Simulation summary

InCu7O4 [P2/m] by SevenNet-l3i5 (machine-learned potential) => conventional cell volume 165.2 Å³, number of atoms in the cell 12
ZrS2 [P21/c] by PET-MAD-S 1.6+D3(BJ) (machine-learned potential) => unit cell volume 246.1 Å³, number of formula units Z 4
RuAl [R-3m] by PBE => volume of the unit cell (hexagonal axes) 81.30 Å³, number of atoms in the cell 6
ordered Cd₀.₇₅Zn₀.₂₅S [P4̄3m, no. 215] by CHGNet 0.3.0 (machine-learned potential) => unit cell volume (8 atoms) 197.3 Å³
Bi₂FeAlO₆ [R3, no. 146] by PBE => unit cell volume (hexagonal axes, Z = 3) 369.9 Å³, volume per atom 12.33 Å³
Sc₄AgCu₂Zn [R3̄m, no. 166] by WC => cell volume V (hexagonal axes, Z = 3) 424.6 Å³
Mn₆PtNiN₂ [P4/mmm, no. 123] by LDA => cell volume V 98.23 Å³, number of formula units Z 1
Tl₂PuSe₃ [P2₁/m, no. 11] by r2SCAN+rVV10 => conventional cell volume (12 atoms) 360.8 Å³
In₂AlP₂As [Cm, no. 8] by PET-OMAD-S (machine-learned potential) => volume of the unit cell (24 atoms) 587.3 Å³
Ba₂CrPaO₆ [Fm3̄m, no. 225] by r2SCAN => unit-cell volume (Z = 4) 584.4 Å³
Ca₂Eu₃Br₄F₆ [I4mm, no. 107] by r2SCAN+rVV10 => unit cell volume (Z = 2) 573.9 Å³
body-centered cubic Na by r2SCAN => volume of the unit cell (2 atoms) 77.06 Å³, volume per atom 38.53 Å³
Sc₇Ru₂Se₂ [Imm2, no. 44] by r2SCAN => volume of the conventional unit cell 443.5 Å³, number of atoms in the cell 22
SrPtAs₂O₅ [P2₁/c, no. 14] by r2SCAN => volume of the conventional unit cell (36 atoms) 600.1 Å³
KAs₄O₆I [P6/mmm, no. 191] by PBEsol => unit cell volume (Z = 1) 221.8 Å³
Na₂Ca₃Al₈Te₁₆ [P222, no. 16] by r2SCAN => conventional cell volume (Z = 1) 911.2 Å³
WNbPt₂ [Cmmm, no. 65] by BLYP => unit cell volume (8 atoms) 133.7 Å³
BaCd [Pm-3m] by revTPSS => volume of the unit cell (Z = 1) 73.42 Å³, volume per atom 36.71 Å³
CoS2 [Pa-3] by MACE-MPA-0 (a learned potential that was trained on PBE), at its own relaxed structure and not DFT's => cell volume (Z = 4) 162.6 Å³
Au₂GaAlO₄ [P6̄m2, no. 187] by r2SCAN+D4 => conventional cell volume 183.5 Å³, number of formula units Z 2
Cr₃Co₆InGa₂ [Immm, no. 71] by r2SCAN => unit cell volume 287.1 Å³, number of formula units Z 2
BaHgTe₂ [Pa3̄, no. 205] by r2SCAN+rVV10 => unit cell volume 627.8 Å³, number of atoms in the cell 16, volume per atom 39.24 Å³
PmBr₃ [P6₃/mmc, no. 194] by r2SCAN+rVV10 => unit cell volume (Z = 2) 309.4 Å³
Na₃LiFe₄O₁₂ [R3̄, no. 148] by r2SCAN => cell volume V (hexagonal axes, 120 atoms) 1258 Å³, volume per atom 10.48 Å³
Y₅Sn₃N₈ [R3̄m, no. 166] by PBEsol => cell volume V (hexagonal axes) 686.7 Å³, number of formula units Z 3, volume per atom 14.31 Å³
CdSb2 [P-3m1] by PBEsol+D3 => cell volume V 78.33 Å³, number of atoms in the cell 3
K₂AuCuTe₂ [C2/m, no. 12] by PBEsol => volume of the conventional unit cell (12 atoms) 418.2 Å³
TiV2B6 [R-3m] by PBEsol => cell volume V (hexagonal axes) 213.0 Å³, number of atoms in the cell 27
2H-GaAs by GFN1-xTB (tight binding) => unit cell volume 96.25 Å³, number of formula units Z 2
B2 TiRu [Pm-3m] by r2SCAN => volume of the conventional unit cell 28.84 Å³, number of formula units Z 1
Ac₂PdSiO₆ [P2₁/c, no. 14] by r2SCAN => conventional cell volume 610.0 Å³, number of formula units Z 4
GdScO₃ [P6₃/mmc, no. 194] by r2SCAN => unit cell volume (Z = 2) 138.8 Å³